{"formula": "Sr3LaMn2W2O12", "sg": "P1, #1", "case": "T/K = 600", "xc": "r2SCAN+U", "50% quantile of the κ_L-weighted phonon frequency distribution for a 100 nm grain size [cm-1]": 56, "90% quantile of the κ_L-weighted phonon frequency distribution for a 100 nm grain size [cm-1]": 170}
{"formula": "Y3WO6(BO3)", "sg": "P6_3, #173", "case": "T/K = 600", "xc": "DFT-r2SCAN", "50% quantile of the κ_L-weighted phonon frequency distribution for a 100 nm grain size [cm-1]": 62, "90% quantile of the κ_L-weighted phonon frequency distribution for a 100 nm grain size [cm-1]": 325}
{"formula": "Ba2Y(CO3)2F3", "sg": "Pbcn", "case": "at 600 K", "xc": "DFT-r2SCAN", "50% quantile of the κ_L-weighted phonon frequency distribution for a 100 nm grain size [cm-1]": 45, "90% quantile of the κ_L-weighted phonon frequency distribution for a 100 nm grain size [cm-1]": 121}
{"formula": "VO(PO4) (vanadyl phosphate)", "sg": "P4/n, #85", "case": "T/K = 600", "xc": "r2SCAN+rVV10", "50% quantile of the κ_L-weighted phonon frequency distribution for a 100 nm grain size [cm-1]": 140, "90% quantile of the κ_L-weighted phonon frequency distribution for a 100 nm grain size [cm-1]": 436}
{"formula": "Cd2Br3F", "sg": "C2/m, #12", "case": "T/K = 300", "xc": "r2SCAN+rVV10", "50% quantile of the κ_L-weighted phonon frequency distribution for a 100 nm grain size [cm-1]": 40, "90% quantile of the κ_L-weighted phonon frequency distribution for a 100 nm grain size [cm-1]": 86}
{"formula": "Ba2ZnSbN", "sg": "P2_1/m, #11", "case": "T/K = 300", "xc": "r2SCAN+rVV10", "50% quantile of the κ_L-weighted phonon frequency distribution for a 100 nm grain size [cm-1]": 51, "90% quantile of the κ_L-weighted phonon frequency distribution for a 100 nm grain size [cm-1]": 111}
{"formula": "zirconium tin oxide ZrSnO4", "sg": "I-4m2, #119", "case": "T/K = 600", "xc": "DFT-r2SCAN", "50% quantile of the κ_L-weighted phonon frequency distribution for a 100 nm grain size [cm-1]": 103, "90% quantile of the κ_L-weighted phonon frequency distribution for a 100 nm grain size [cm-1]": 293}
{"formula": "orthorhombic erbium chromite", "case": "T/K = 600", "xc": "r2SCAN+U", "50% quantile of the κ_L-weighted phonon frequency distribution for a 100 nm grain size [cm-1]": 73, "90% quantile of the κ_L-weighted phonon frequency distribution for a 100 nm grain size [cm-1]": 310}
{"formula": "Cu2HgSiS4", "sg": "I-42m, #121", "case": "T/K = 300", "xc": "DFT-r2SCAN", "50% quantile of the κ_L-weighted phonon frequency distribution for a 100 nm grain size [cm-1]": 39, "90% quantile of the κ_L-weighted phonon frequency distribution for a 100 nm grain size [cm-1]": 99}
{"formula": "Li3AlN2 (lithium aluminum nitride)", "sg": "Ia-3, #206", "case": "T/K = 300", "xc": "DFT-r2SCAN", "50% quantile of the κ_L-weighted phonon frequency distribution for a 100 nm grain size [cm-1]": 145, "90% quantile of the κ_L-weighted phonon frequency distribution for a 100 nm grain size [cm-1]": 361}
{"formula": "silver gallium tin sulfide AgGaSnS4", "sg": "I-4, #82", "case": "T/K = 600", "xc": "r2SCAN+rVV10", "50% quantile of the κ_L-weighted phonon frequency distribution for a 100 nm grain size [cm-1]": 35, "90% quantile of the κ_L-weighted phonon frequency distribution for a 100 nm grain size [cm-1]": 84}
{"formula": "Mg2MnHfO6", "sg": "R3", "case": "at 300 K", "xc": "r2SCAN+U", "50% quantile of the κ_L-weighted phonon frequency distribution for a 100 nm grain size [cm-1]": 89, "90% quantile of the κ_L-weighted phonon frequency distribution for a 100 nm grain size [cm-1]": 308}
{"formula": "titanium tin oxide TiSnO4", "sg": "Cm, #8", "case": "T/K = 300", "xc": "DFT-r2SCAN", "50% quantile of the κ_L-weighted phonon frequency distribution for a 100 nm grain size [cm-1]": 98, "90% quantile of the κ_L-weighted phonon frequency distribution for a 100 nm grain size [cm-1]": 239}